Simulation summary

We ran SevenNet-l3i5 (machine-learned potential) on SrCaHfNbO6 [F-43m, #216] and found that its volume of the conventional unit cell (Z = 4) is 550.2 Å³. When SrPbTi2O6 [Pmm2, #25] is calculated with PBEsol, the unit cell volume is 121.3 Å³ and the number of atoms in the cell is 10. We ran r²SCAN on FeCrF6 [R-3, #148] and found that its volume of the unit cell (hexagonal axes, Z = 3) is 288.7 Å³ and its volume per atom is 12.03 Å³. We ran LDA on MoAl5 [Amm2, #38] and found that its volume of the conventional unit cell (Z = 2) is 182.0 Å³. We ran HSE06 on Sr2CuO2F2 [I4/mmm, #139] and found that its volume of the unit cell is 199.0 Å³ and its number of atoms in the cell is 14. We ran MACE-MPA-0 (machine-learned potential) on Cd6MnTe7 [R3m, #160] and found that its unit cell volume (hexagonal axes) is 1524 Å³ and its number of atoms in the cell is 42. When InGa3AsN3 [Pm, #6] is calculated with PBEsol, the cell volume V (Z = 1) is 117.9 Å³. When Ga6TeSe2S3 [P3m1, #156] is calculated with r2SCAN+D4, the unit cell volume (12 atoms) is 288.2 Å³ and the volume per atom is 24.02 Å³. When ZnAlAsS [R3m, #160] is calculated with r²SCAN, the unit cell volume (hexagonal axes) is 255.4 Å³ and the number of atoms in the cell is 12. We ran AM05 on Hf5C4O [Immm, #71] and found that its unit cell volume is 241.0 Å³ and its number of formula units Z is 2. We ran PBEsol on Hf2FeCoNi2GaAl [Pmm2, #25] and found that its cell volume (8 atoms) is 106.8 Å³. When Cs3AuGe4 [Pmmn] is calculated with PBEsol, the volume of the conventional unit cell (Z = 2) is 564.9 Å³. When CaMnSi [P4/nmm, #129] is calculated with PBEsol, the unit-cell volume (Z = 2) is 114.7 Å³. We ran LDA on SnMgS2 [P4/mmm] and found that its volume of the conventional unit cell (4 atoms) is 83.18 Å³. We ran PBE on SrPbZr2O6 [Pmm2, #25] and found that its unit-cell volume is 148.2 Å³, its number of atoms in the cell is 10 and its volume per atom is 14.82 Å³. When Ga2BNSb2 [Imm2, #44] is calculated with PET-MAD-S 1.6 (machine-learned potential), the conventional cell volume is 218.3 Å³, the number of formula units Z is 2 and the volume per atom is 18.19 Å³. When Zr2SSe3 [P3m1, #156] is calculated with GFN1-xTB (tight binding) (remark: doubtful: it relaxed to a cell whose proportions differ from the given one's by over 8%), the cell volume is 138.8 Å³ and the number of formula units Z is 1. When Ni5Si [Cm] is calculated with r²SCAN, the volume of the unit cell (Z = 2) is 126.0 Å³ and the volume per atom is 10.50 Å³. We ran PBEsol+D3(BJ) on wurtzite cuprous chloride [P6_3mc, #186] and found that its unit cell volume is 72.89 Å³ and its number of atoms in the cell is 4. When rock-salt YAs [Fm-3m] is calculated with r²SCAN, the volume of the unit cell is 197.6 Å³ and the number of formula units Z is 4. When In2AlSb3 [I-4m2, #119] is calculated with rev-vdW-DF2, the volume of the conventional unit cell (12 atoms) is 411.8 Å³. When TaWMo3 [Cm, #8] is calculated with PBEsol, the unit cell volume (10 atoms) is 158.2 Å³. We ran PBEsol on Sr3Cu2Zn2As4 [P-3m1, #164] and found that its cell volume V is 240.2 Å³, its number of atoms in the cell is 11 and its volume per atom is 21.84 Å³. When InI (indium(I) iodide) [Fm-3m, #225] is calculated with optB86b-vdW, the cell volume (Z = 4) is 328.8 Å³. When ordered Cd0.5Zn0.5Te [I-42d, #122] is calculated with PET-MAD-S 1.6 (machine-learned potential), the cell volume (16 atoms) is 506.8 Å³ and the volume per atom is 31.68 Å³. When KMg4Sb3 [P4/mmm, #123] is calculated with LDA, the volume of the conventional unit cell is 229.8 Å³, the number of atoms in the cell is 8 and the volume per atom is 28.73 Å³. We ran PBEsol on ZnBe2N2 [P-3m1, #164] and found that its cell volume V is 38.33 Å³ and its number of atoms in the cell is 5. We ran PBEsol on SrPd4Ag [F-43m, #216] and found that its cell volume is 429.1 Å³, its number of atoms in the cell is 24 and its volume per atom is 17.88 Å³. When Li2TlCl3 [Immm] is calculated with HSE06, the cell volume (Z = 2) is 274.4 Å³. When Pt3PdSi4 [Pmc21] is calculated with PBEsol, the unit cell volume is 238.0 Å³ and the number of atoms in the cell is 16. When Mo5Pt3 [Cmmm, #65] is calculated with BEEF-vdW, the unit cell volume is 250.2 Å³, the number of formula units Z is 2 and the volume per atom is 15.64 Å³. We ran r²SCAN on EuIn2O4I [P4/mmm, #123] and found that its unit cell volume (Z = 1) is 141.4 Å³.